r2SCAN+U gives Re3FeO12 (P6_3/m) a unit cell volume (32 atoms) of 656.6 Å³.

PBEsol gives spinel In2CdO4 (Fd-3m) a volume of the unit cell (Z = 8) of 776.4 Å³.

PBEsol gives PtCoFe (Pnma) a cell volume of 149.1 Å³ and a number of formula units Z of 4.

PET-OMat-S (machine-learned potential) predicts that NiHf4P (P4/mcc) has a cell volume V (12 atoms) of 215.4 Å³.

r2SCAN predicts that SnSc3 (P6_3/mmc) has a cell volume V (8 atoms) of 182.3 Å³ and a volume per atom of 22.79 Å³.

r2SCAN+D3(BJ) predicts that ZnO (I4/m) has a volume of the unit cell (Z = 8) of 222.2 Å³ and a volume per atom of 13.89 Å³.

r2SCAN gives Cr6Ga2GeCN2 (Cmcm) a volume of the conventional unit cell (Z = 4) of 558.7 Å³.

MACE-MPA-0 (machine-learned potential) gives ScRh3B (Pm-3m) a volume of the conventional unit cell of 69.78 Å³ and a number of atoms in the cell of 5.

PET-OMat-S (machine-learned potential) predicts that ZnPtV4 (P4/mmm) has a unit cell volume of 84.05 Å³ and a number of formula units Z of 1.

PBEsol predicts that Zn2SSe (I-42d) has a cell volume V (16 atoms) of 331.5 Å³.

GAM predicts that In4NPAs2 (Pmm2) has a unit-cell volume of 205.4 Å³ and a number of formula units Z of 1.

r2SCAN gives InNi6Ta (P-6m2) a volume of the conventional unit cell of 97.76 Å³ and a number of formula units Z of 1.

SCAN predicts that scheelite WCaO4 has a unit-cell volume of 309.3 Å³ and a number of atoms in the cell of 24.

r2SCAN+D3(BJ) predicts that Pt2TiSe6 (C2/m) has a unit-cell volume (Z = 2) of 403.9 Å³.

HSE06 predicts that SnCdLi2Br6 (R3) has a unit-cell volume (hexagonal axes) of 837.4 Å³ and a number of atoms in the cell of 30.

HSE06+D3 gives C14H24Ge2 (C2/m) a conventional cell volume of 801.6 Å³, a number of formula units Z of 2 and a volume per atom of 10.02 Å³.

r2SCAN gives zircon-type VLuO4 (I4_1/amd) a conventional cell volume (Z = 4) of 306.0 Å³.

r2SCAN predicts that GaInBa2O5 (Imma) has a cell volume of 565.9 Å³ and a number of formula units Z of 4.

SevenNet-l3i5 (machine-learned potential) gives TiAgS2 (R3m) a cell volume (hexagonal axes, 12 atoms) of 211.3 Å³.

r2SCAN gives SnSc6As2Se3 (C2/m) a volume of the unit cell (Z = 2) of 512.6 Å³.

HSE06 gives Ti3Al5La7O24 (R3) a volume of the conventional unit cell (hexagonal axes) of 1334 Å³ and a number of atoms in the cell of 117.

r2SCAN gives Al2Ga3InAs2Sb4 (P1) a unit cell volume of 334.0 Å³ and a number of atoms in the cell of 12.

PBEsol predicts that CsHClF (Ima2) has a unit cell volume (16 atoms) of 386.0 Å³.

r2SCAN+D3 gives Bi3Cs3O8 (P-3m1) a volume of the conventional unit cell of 296.9 Å³ and a number of formula units Z of 1.

PBEsol predicts that ordered Ga1.5Al1.5BAs4 (R3m) has a unit cell volume (hexagonal axes) of 980.4 Å³, a number of atoms in the cell of 48 and a volume per atom of 20.43 Å³.

PET-OMat-S (machine-learned potential) gives NbTaMg6N6 (Amm2) a volume of the conventional unit cell of 371.4 Å³ and a number of formula units Z of 2.

MACE-MPA-0 (machine-learned potential) predicts that Ga3InN4 (R3m) has a unit cell volume (hexagonal axes) of 304.3 Å³ and a number of formula units Z of 3.

GFN1-xTB (tight binding) predicts that SnSi3 (P3m1) has a conventional cell volume of 96.51 Å³ and a number of formula units Z of 1.

r2SCAN gives SnGaZn2Rh4 (P4/mmm) a volume of the conventional unit cell of 113.0 Å³, a number of atoms in the cell of 8 and a volume per atom of 14.12 Å³.

r2SCAN predicts that Au5Cu9 (R-3m) has a cell volume V (hexagonal axes) of 585.1 Å³ and a number of formula units Z of 3.

r2SCAN+rVV10 predicts that MoVTi2Te5 (I4mm) has a unit-cell volume of 420.1 Å³ and a number of atoms in the cell of 18.

vdW-DF2 predicts that Ga2CuAsTe2 (F222) has a unit cell volume of 724.9 Å³, a number of formula units Z of 4 and a volume per atom of 30.21 Å³.